Within PBEsol, Al2In2Sb3N (Cmm2) is found to have a cell volume V (16 atoms) of 406.8 Å³.
Ga7PBi6 (I-4m2) was studied in MACE-MPA-0 (machine-learned potential), where its volume of the conventional unit cell equals 860.4 Å³ and its number of formula units Z equals 2.
trigonal HfZr₂S₂Se₄ (P3m1, trigonal) was studied in rev-vdW-DF2, where its unit cell volume (Z = 1) equals 216.9 Å³ and its volume per atom equals 24.10 Å³.
monoclinic NaLiSi₄N₆ (Cm, monoclinic) was studied in PET-MAD-S 1.6 (machine-learned potential), where its unit cell volume equals 244.0 Å³ and its number of formula units Z equals 2.
Within r²SCAN, monoclinic Pt₂AlIn₂ (Cm, monoclinic) is found to have a cell volume (10 atoms) of 188.9 Å³ and a volume per atom of 18.89 Å³.
Within SevenNet-0 (machine-learned potential), K3OI (Pm-3m) is found to have a unit cell volume of 153.8 Å³ and a number of atoms in the cell of 5.
orthorhombic In₂GaN₂As (Imm2, orthorhombic) was studied in PET-OMAD-S+D3(BJ) (machine-learned potential), where its conventional cell volume equals 204.1 Å³, its number of formula units Z equals 2 and its volume per atom equals 17.01 Å³.
tetragonal NaBa₂Ta₃O₁₀ (I-4m2, tetragonal) was studied in r²SCAN, where its unit-cell volume (32 atoms) equals 475.8 Å³.
TiInSn (Cmcm) was studied in r²SCAN, where its unit cell volume (Z = 4) equals 249.0 Å³ and its volume per atom equals 20.75 Å³.
tetragonal La₂NiIn₁₀ (I4/mmm, tetragonal) was studied in r²SCAN, where its unit cell volume equals 675.2 Å³, its number of atoms in the cell equals 26 and its volume per atom equals 25.97 Å³.
tetragonal AuZr₂ (I4/mmm, tetragonal) was studied in r²SCAN, where its unit cell volume (6 atoms) equals 126.8 Å³.
CsNaTiO3 (Cmcm) was studied in HSE06, where its cell volume V (Z = 4) equals 383.3 Å³.
Within r²SCAN, Sc9Os6Te2 (P4mm) is found to have a volume of the conventional unit cell of 347.8 Å³ and a number of atoms in the cell of 17.
tetragonal Nb₂RuPt (P4/mmm, tetragonal) was studied in r²SCAN, where its volume of the conventional unit cell equals 64.08 Å³ and its number of atoms in the cell equals 4.
tetragonal ZnSnO₂ (P4mm, tetragonal) was studied in LDA, where its unit-cell volume equals 62.39 Å³ and its number of formula units Z equals 1.
Within r2SCAN+U+rVV10, triclinic C₂H₉CoNO₇P₂ (P-1, triclinic) is found to have a unit cell volume of 384.6 Å³, a number of atoms in the cell of 44 and a volume per atom of 8.740 Å³.
Within PBEsol, tetragonal Zr₈C₄N (P-4m2, tetragonal) is found to have a unit cell volume of 200.2 Å³ and a number of formula units Z of 1.
orthorhombic LaMgIrIn₃ (Cmcm, orthorhombic) was studied in r²SCAN, where its conventional cell volume equals 571.4 Å³ and its number of formula units Z equals 4.
Within PBE, fcc platinum is found to have a unit cell volume of 62.47 Å³ and a number of atoms in the cell of 4.
monoclinic LaRuAl (C2/m, monoclinic) was studied in PBEsol, where its cell volume V equals 255.7 Å³ and its number of formula units Z equals 4.
Within MACE-MPA-0 (machine-learned potential), tetragonal IrRh₄Al₅ (P4/m, tetragonal) is found to have a volume of the unit cell (Z = 1) of 135.4 Å³.
orthorhombic Ba₂ZnBi₂ (Ibam, orthorhombic) was studied in PBEsol, where its cell volume V (Z = 4) equals 727.2 Å³.
trigonal ordered CdS₀.₅Te₀.₅ (P3m1, trigonal) was studied in Stillinger-Weber (force field), where its volume of the conventional unit cell (4 atoms) equals 116.5 Å³.
Within r²SCAN, monoclinic Sr₂CoRuO₆ (C2, monoclinic) is found to have a cell volume (Z = 4) of 479.6 Å³ and a volume per atom of 11.99 Å³.